compound, space group, case, method, remark, E_vac − E_VBM [eV]
SnZnS2, -, two-dimensional crystal, r²SCAN+D3(BJ)-ATM, doubtful, 6.14
(211)-oriented YCu2O4 surface, I41/a, "O termination above YO2, from the bulk band edges", DFT-HSE06, -, 6.55
TlFe(CO3)(SeO3), R-3, (0001)-oriented surface, r²SCAN+U+rVV10, -, 5.54
ordered Hf0.6Zr0.4Se2, -, two-dimensional crystal, mBEEF, -, 6.21
(10-2)-oriented Sn(SeO3)2 surface, P21/c, "O termination above O and O, from the bulk band edges", DFT-HSE06, -, 9.63
(20-1)-oriented monoclinic GeAs surface, C2/m, -, r²SCAN+rVV10, -, 5.14
(100)-oriented SrCuSF surface, P4/nmm, 13.6 Å thick layer, SG4, -, 3.66
Ag2AlBSe4, I-4, "(100) surface, 8.6 Å film", mBEEF, -, 5.84
MgIn2S4, Fd-3m, (100) surface, r²SCAN+rVV10, -, 6.14
(001)-oriented CsAlSe2 surface, C2/c, -, r²SCAN+rVV10, -, 4.91
CuHgSCl, Pmma, "(010) surface, ending in HgS over CuCl, from the bulk band edges", DFT-HSE06, -, 5.42
SnPtO4, C2/m, "sheet, 2 layers", sX-LDA, -, 9.32
(100)-oriented orthorhombic ZnSiN2 surface, -, "N termination above ZnSi, N and N, from the bulk band edges", DFT-HSE06, -, 6.96
(10-1)-oriented Mg2Si5N8 surface, P21, -, DFT-r2SCAN, -, 5.13
(0001)-oriented B6P surface, R-3m, "3 B termination above P, 3 B and 3 B, from the bulk band edges", DFT-HSE06, -, 6.85
Cu(O2)F3, P2/m, "(001) surface, ending in F over CuF, from the bulk band edges", DFT-HSE06, -, 8.75